Calculated properties

Compound, Symmetry, Case, Theory, Remark, Result
Bi2O2Te (103) covered by KNbO3 (010), -, -, r²SCAN+rVV10 with HSE06 band edges, -, valence-band offset (film minus the substrate) -2.63 eV; conduction-band offset (film minus the substrate) 0.456 eV
Gd2CF2, "P-3m1, #164", -, r2SCAN, -, largest on-site spin moment (sphere-integrated) 6.92 Bohr magnetons
CoF3, "C2/c, #15", -, r²SCAN+U, -, 44 component of the elastic stiffness tensor in Voigt notation 54.9 GPa; 55 component of the elastic stiffness tensor in Voigt notation 59.0 GPa; 66 component of the elastic stiffness tensor in Voigt notation 19.4 GPa; 15 component of the elastic stiffness tensor in Voigt notation 29.5 GPa; 25 component of the elastic stiffness tensor in Voigt notation -27.0 GPa; 35 component of the elastic stiffness tensor in Voigt notation 0.3 GPa
Rb4PtO4, "I4/m, #87", -, HSE06, -, calculated direct gap E_g^dir 1.30 eV
Al3O3N, "R-3m, #166", positive charge carriers (holes), r²SCAN + spin-orbit coupling, -, "Seebeck coefficient (1e+18 cm⁻³ doping, 300 K) 710 uV/K; Seebeck coefficient (1e+19 cm⁻³ doping, 300 K) 512 uV/K; Seebeck coefficient (1e+20 cm⁻³ doping, 300 K) 317 uV/K; Seebeck coefficient (1e+21 cm⁻³ doping, 300 K) 145 uV/K"
YIr3Al2, "P6/mmm, #191", -, r2SCAN, -, volume-normalised absorption cross-section of a small spherical particle in water over 400–700 nm 18 μm²/μm³; volume-normalised absorption cross-section of a small spherical particle in water over 700–1350 nm 4.8 μm²/μm³
Mn5Co, "Cmmm, #65", -, r2SCAN, -, maximum on-site magnetic moment 3.62 Bohr magnetons; μ_0M_s 0.00 T; modulus of the electron spin polarization P(E_F) 0.00 %
TiNb2Cu, "P4mm, #99", -, r2SCAN, "metallic, and in good metals electrons carry most of the heat", bulk-to-shear modulus ratio 3.17; longitudinal wave velocity 5.28 km s⁻¹; v_t 2.49 km s⁻¹; average sound velocity 2.80 km s⁻¹; Debye temperature (Θ_D) 330 K; minimum phonon thermal conductivity 0.89 W m⁻¹ K⁻¹